Computed values

DFT (r2SCAN) run on LaPdIn2 (space group Cmcm) finished: free-carrier plasma frequency = 3.3 eV, rms Fermi velocity √⟨v_F²⟩ = 0.34 ×10⁶ m/s, density of states at the Fermi level for both spins = 0.85 per eV per atom, λ_ep = 0.74, transport e-ph coupling strength (λ_tr) = 0.75, phonon energy ħω where cumulative λ_tr(ω) reaches λ_tr/2 = 9.0 meV
r2SCAN+U shifted to the HSE06 gap run on KFe3(SO4)2(OH)6 (space group R-3m) finished: long-wavelength refractive index = 1.75, ion-clamped dielectric constant = 3.07, index of refraction at 589 nm = 1.80, static electronic birefringence = 0.057, Δn at 589 nm = 0.073, constringence = 22; vs lab value: refractive index = 1.82 (jarosite, at 589 nm, single value), size of the birefringence = 0.1 (jarosite, at 589 nm)
r2SCAN+rVV10 run on K3Y2UTe6 (space group C2/m) finished: nearest-neighbour Y–Te distance = 3.10 angstrom, nearest-neighbour U–Te distance = 3.17 angstrom, nearest-neighbour K–Te distance = 3.45 angstrom
hybrid DFT (HSE06) run on PbRuTeO6 (space group P312) finished: calculated band gap = 1.99 eV
a learned potential run on amorphous SiAlOx (Si:Al = 72:28) finished: volumetric mass density = 2.312 g/cc, number density = 69.216 atoms/nm³, average cation coordination = 4.042
DFT (r2SCAN) run on Pd6In5Sn (space group Cmmm) finished: formation energy = -0.53 eV per atom
DFT (r2SCAN) run on Ca2Zr3O8 (space group C2/m) finished: m_e* = 1.10 mₑ
DFT (r2SCAN) run on Ba6InSn2 (space group Immm) finished: electron occupation of the 5s subshell per tin atom = 1.7, normalized first moment of the occupied Sn 5s projected density of states about E_F = -6.44 eV, electron occupation of the 5p subshell per tin atom = 4.0, normalized first moment of the occupied Sn 5p projected density of states about E_F = -1.06 eV
DFT (r2SCAN) run on LiZnSbO4 (space group I-4) finished: wavenumber of the lowest-lying optical phonon at the Brillouin zone centre (negative if imaginary) = 144.2 cm^-1
hybrid DFT (HSE06) run on AgBi2US6 (space group R3) finished: calculated minimum vertical gap between the valence and conduction bands = 2.31 eV
r2SCAN+rVV10 run on AgBi2SbTe4 (space group P2/m) finished: Ag 4d partial density of states at the Fermi level per eV per Ag atom = 0.019, Bi 6s partial density of states at the Fermi level per eV per Bi atom = 0.012, Bi 6p partial density of states at the Fermi level per eV per Bi atom = 0.81, Sb 5s partial density of states at the Fermi level per eV per Sb atom = 0.023, Sb 5p partial density of states at the Fermi level per eV per Sb atom = 0.91, Te 5s partial density of states at the Fermi level per eV per Te atom = 0.055
DFT (r2SCAN) run on CaZrGeO5 (space group P-1) finished: maximum phonon wavenumber = 882 cm^-1, average phonon frequency = 365 cm^-1, Debye temperature from the first moment of the phonon density of states = 701 K, width of the widest forbidden frequency range between phonon bands = 0 cm^-1, phonon zero-point energy E_ZP = 67.9 meV per atom, mass-specific isochoric heat capacity at 298 K = 0.533 J/g·K
DFT (r2SCAN) run on FeCoAl2 (space group P4/mmm) finished: shear modulus = 107 GPa, modulus of elasticity = 250 GPa, Poisson's coefficient ν = 0.17, ρ_calc = 5.95 g/cc, hydrostatic bulk modulus = 126 GPa, universal anisotropy factor A_U = 0.56
r2SCAN+rVV10 run on Cd2TeS (space group R3m) finished: total magnetic moment per atom = 0.00 μB per atom
PBEsol+DMFT run on MgBeMn2Te4 (space group Cm) finished: maximum long-time d-shell magnetic moment in the paramagnetic phase = 4.752 μ_B, maximum equal-time d-shell moment = 4.778 μ_B
r2SCAN+rVV10 run on amorphous La-Al-O-N (cation ratio La:Al = 61:39, N/(N+O) = 0.15) (remark: a learned potential made the glass) finished: harmonic c_V at 500 K = 0.458 J/g·K, harmonic c_V at 600 K = 0.473 J/g·K